{"formula": "MnSe", "sg": "Cmc21", "xc": "PBEsol+U", "largest local magnetic moment (spin contribution) [Bohr magnetons]": 4.432}
{"formula": "Ba3Mn2S6", "sg": "I4/mmm", "case": "(100)-layered antiferromagnetic order", "xc": "HSE06", "largest local magnetic moment (spin contribution) [Bohr magnetons]": 4.018}